At the r2SCAN+rVV10 with HSE06 band edges level, Fm-3m Li2S(110) on F-43m GaAs(110) shows a valence offset (film less substrate) of -2.28 eV and a conduction offset (film less substrate) of 0.738 eV.
According to r2SCAN+rVV10 with HSE06 band edges, CdTe(110) (F-43m) on KLaTe2(10-14) (R-3m) has a valence offset (film less substrate) of 0.31 eV and a conduction offset (film less substrate) of -0.36 eV.
At the r2SCAN+rVV10 with HSE06 band edges level, BaSe(100) (Fm-3m) on AgYTe2(100) (P-421m) shows a valence offset (film less substrate) of 0.81 eV and a conduction offset (film less substrate) of 2.05 eV.
At the r2SCAN+rVV10 with HSE06 band edges level, SrZn2As2(10-11) (P-3m1) on GaN(10-10) (P63mc) shows a valence offset (film less substrate) of 2.09 eV and a conduction offset (film less substrate) of -0.02 eV.